DFT results

| compound | space group | system | theory | result |
|---|---|---|---|---|
| orthorhombic Ti5WRu6 | Immm, orthorhombic | - | DFT (r2SCAN) | (ρλ)_max (worst transport axis) 19.2 ×10⁻¹⁶ Ω m² |
| monoclinic bismuth telluride | C2/m, monoclinic | zirconium on the bismuth site, 4i, frac. coords. 0.23 0 0.69, growth conditions minimizing the defect's E_form | r²SCAN+rVV10 with HSE06 band edges | energy of formation for net charge +1 with the electron chemical potential at the VBM 0.18 eV; energy of formation for net charge 0 with the electron chemical potential at the VBM 0.71 eV; energy of formation for net charge -1 with the electron chemical potential at the VBM 1.65 eV |
| trigonal Hg4SSeTe2 | P3m1, trigonal | - | DFT (r2SCAN) | calculated density 7.684 g/cm^3; average distance from each atom to its closest neighbor 2.700 angstrom; unit-cell parameter a 4.465 angstrom; c-axis length 14.63 angstrom; mean Hg-site bond distance (CN = 4) 2.741 angstrom |
| monoclinic La3Pt4Cu2 | C2/m, monoclinic | - | DFT (r2SCAN) | electric field gradient Vzz at Cu 7.42 ×10²¹ V/m²; quadrupole asymmetry parameter for copper 0.05; magnitude of e²qQ/h at the Cu site 39.5 MHz; highest Cu NQR frequency 19.7 MHz |
| orthorhombic TbCoSn | Pnma, orthorhombic | 119Sn nuclear gamma resonance (NGR) spectrum | DFT (r2SCAN) | Sn IS vs. CaSnO3 or SnO2 1.63 mm/s; ΔEQ(Sn) -0.45 mm/s; electric field gradient Vzz at Sn 5.07 ×10²¹ V/m²; quadrupole asymmetry parameter for tin 0.65 |
| tetragonal Ni2RhZnN | P4/mmm, tetragonal | - | DFT (r2SCAN) | intraband plasma frequency 4.41 eV; square root of the mean-square Fermi velocity 3.36 ×10⁵ m/s; ρλ 9.03 ×10⁻¹⁶ Ω m²; ħω_p,min 4.19 eV; largest intraband plasma frequency 4.83 eV; resistivity × MFP along the best axis 7.68 ×10⁻¹⁶ Ω m² |
| NbRh2Al3 | P4/mmm | (110) surface, 4.2 Å film | hybrid DFT (HSE06) | calculated electronic band gap 0.0 eV |
| tetragonal AgLiCdSiS4 | I-4, tetragonal | - | DFT (r2SCAN) | calculated electronic band gap 2.2 eV |
| cubic Mo3Zn2N | P4132, cubic | - | DFT (r2SCAN) | mean linear CTE at room temperature 8.8 ppm/°C; linear thermal expansivity α averaged over the range 300–1000 K 9.6 ppm/°C; mean linear CTE at room temperature (full QHA) 9.2 ppm/°C; electronic contribution to the CTE 0.1 ppm/°C; mean Gruneisen coefficient γ(300 K) 2.17; isochoric temperature derivative of pressure at room temperature 6.2 MPa/K |
| monoclinic CsH2SI | P21/m, monoclinic | - | DFT (r2SCAN) | unit-cell parameter a 5.586 angstrom; cell parameter along the b axis 10.64 angstrom; c-axis length 5.885 angstrom |
| (GdxY1−x)2WO6 (x = 0.125) | P212121, orthorhombic | disordered solid solution | DFT (r2SCAN) | avg. NN spacing (Gd–O) 2.36 angstrom; avg. NN spacing (Y–O) 2.33 angstrom |
| BaPdO3 | P63/mmc | - | DD-r²SCANH | calculated electronic band gap 3.7 eV |
| monoclinic TlSbO4 | P21/c, monoclinic | - | DFT (r2SCAN) | formation energy from the elements -1.2 eV atom⁻¹ |
| tetragonal TaTiNbAu | P4mm, tetragonal | - | hybrid DFT (HSE06) | calculated electronic band gap 0.0 eV |
| tetragonal Ni5IrZn4 | P4/mmm, tetragonal | - | DFT (r2SCAN) | (ρλ)_max (worst transport axis) 11.7 ×10⁻¹⁶ Ω m²; degree of transport spin polarisation 22 % |
| rhombohedral K3La3ZrO8 | R-3m, rhombohedral | - | hybrid DFT (HSE06) | calculated direct gap Eg^dir 5.01 eV; calculated Eg (with SOC) 4.93 eV |